Simulation summary

When GaIn$_6$Mg$_5$ (Immm) is calculated with r²SCAN, the unit cell volume is 541.4 Å³, the number of formula units Z is 2 and the volume per atom is 22.56 Å³.
We ran r2SCAN+U on Ba$_2$CaO$_6$U (Fm$\bar{3}$m) and found that its unit cell volume is 658.4 Å³ and its number of atoms in the cell is 40.